Compound, Space group, System, Method, Remark, Result
monoclinic Ac1 Ce2 Rb3 Se6, "C2/m, #12", -, r²SCAN+rVV10, -, electron effective mass me* along the a direction 19 m0; electron m* (∥ b) 19 m0
tetragonal Mg2 Pt9 V1, "P4/mmm, #123", -, DFT-r2SCAN, -, average QTAIM atomic volume of Mg 4.9 Å^3; average QTAIM atomic volume of V 8.9 Å^3; average QTAIM atomic volume of Pt 17.9 Å^3
rhombohedral ordered Ga0.5Al0.5Sb, "R3m, #160", antimony-on-gallium antisite defect (Sb_Ga), r²SCAN+rVV10 with HSE06 band edges, further charges may be stable, free-to-bound emission linewidth at 300 K (electron capture in charge state +2) 0.19 eV
tetragonal Ga2 Ni5 Sn1, "I4/mmm, #139", -, DFT-r2SCAN, -, ρλ along the worst axis 13.1 ×10⁻¹⁶ Ω m²
monoclinic Ca8 Ge2 Sn1, "C2/m, #12", -, DFT-r2SCAN, -, Js 0.043 T; electron spin polarisation at εF 35 %
orthorhombic Ga1 Ge1 Rh1, "Ima2, #46", -, DFT-r2SCAN, -, heat of formation -0.36 eV atom⁻¹
CaAuBi2, I4/mmm, -, r²SCAN+rVV10, -, width of the hyperbolic frequency range 0.00 eV; average interband dielectric loss factor ε″ over the 800–2500 nm band 53
orthorhombic Ir1 O4 Sr1, "Pbcm, #57", -, DFT-r2SCAN, -, density 7.58 g/cm^3; energy above the convex hull of competing phases 13 meV per atom; cohesion energy 5.00 eV atom⁻¹